With r²SCAN+rVV10, we obtain for Ba₆PSe₂Cl₃ (C2/m, monoclinic) a reflectance (450 nm) of 13 %, a reflectance (550 nm) of 11 %, a reflectance (633 nm) of 4 % and a reflectance (650 nm) of 3 %.

Calculations on Li₂Sr₃ (P4₂/mnm, tetragonal) with r2SCAN yield a reflectance (450 nm) of 73 %, a reflectance (550 nm) of 81 %, a reflectance (633 nm) of 83 % and a reflectance (650 nm) of 84 %.

Calculations on SrPdBi₂ (P4/nmm, tetragonal) with r²SCAN+rVV10 yield a reflectance (450 nm) of 26 %, a reflectance (550 nm) of 58 %, a reflectance (633 nm) of 67 % and a reflectance (650 nm) of 67 %.

With r2SCAN, we obtain for Ti2V2Ir (I4/mmm) a reflectance (450 nm) of 52 %, a reflectance (550 nm) of 56 %, a reflectance (633 nm) of 58 % and a reflectance (650 nm) of 58 %.

With r2SCAN, we obtain for Y₈S₇ (Fm3̄m, cubic) a reflectance (450 nm) of 48 %, a reflectance (550 nm) of 61 %, a reflectance (633 nm) of 68 % and a reflectance (650 nm) of 69 %.

Calculations on SrRh₃Si₇ (R3̄c, rhombohedral) with r2SCAN yield a reflectance (450 nm) of 51 %, a reflectance (550 nm) of 45 %, a reflectance (633 nm) of 45 % and a reflectance (650 nm) of 46 %.

With r2SCAN, we obtain for MgAu₂Bi (P4/mmm, tetragonal) a reflectance (450 nm) of 65 %, a reflectance (550 nm) of 65 %, a reflectance (633 nm) of 69 % and a reflectance (650 nm) of 69 %.

Calculations on Ba₂Ga₂Ge (C2/m, monoclinic) with r2SCAN yield a reflectance (450 nm) of 43 %, a reflectance (550 nm) of 45 %, a reflectance (633 nm) of 44 % and a reflectance (650 nm) of 43 %.

Calculations on BaIr₃Ga₂ (P6/mmm, hexagonal) with r2SCAN yield a reflectance (450 nm) of 51 %, a reflectance (550 nm) of 61 %, a reflectance (633 nm) of 66 % and a reflectance (650 nm) of 66 %.

Calculations on SrPd₂InGe (P4/nmm, tetragonal) with r2SCAN yield a reflectance (450 nm) of 43 %, a reflectance (550 nm) of 68 %, a reflectance (633 nm) of 72 % and a reflectance (650 nm) of 72 %.

With r2SCAN, we obtain for Fe₂MnGa (I4/mmm, tetragonal) a reflectance (450 nm) of 48 %, a reflectance (550 nm) of 51 %, a reflectance (633 nm) of 60 % and a reflectance (650 nm) of 61 %.

Calculations on TbRuGe (Pnma, orthorhombic) with r2SCAN yield a reflectance (450 nm) of 47 %, a reflectance (550 nm) of 44 %, a reflectance (633 nm) of 49 % and a reflectance (650 nm) of 50 %.

With r2SCAN, we obtain for Ba₂Pt₅Ga₄ (Fmmm, orthorhombic) a reflectance (450 nm) of 44 %, a reflectance (550 nm) of 56 %, a reflectance (633 nm) of 60 % and a reflectance (650 nm) of 60 %.

Calculations on Er₄Co₃Ga₁₆ (P4/mmm, tetragonal) with r2SCAN yield a reflectance (450 nm) of 57 %, a reflectance (550 nm) of 57 %, a reflectance (633 nm) of 58 % and a reflectance (650 nm) of 58 %.

Calculations on RaTl₃ (P6₃/mmc, hexagonal) with r2SCAN yield a reflectance (450 nm) of 63 %, a reflectance (550 nm) of 65 %, a reflectance (633 nm) of 62 % and a reflectance (650 nm) of 62 %.

Calculations on Ir2NbGa (P4/mmm) with r2SCAN yield a reflectance (450 nm) of 57 %, a reflectance (550 nm) of 53 %, a reflectance (633 nm) of 49 % and a reflectance (650 nm) of 49 %.